First-principles data

With r²SCAN, we obtain for YB4(221) surface (space group P4/mbm) (a half layer of B termination above Y) a mean in-plane tensile surface stress of 1.5 N/m.